Computed values

| compound | space group | method | 300 K energy gap at the r²SCAN+rVV10 level [eV] |
|---|---|---|---|
| MgCdTe2 | P3m1, No. 156 | r²SCAN | 1.64 |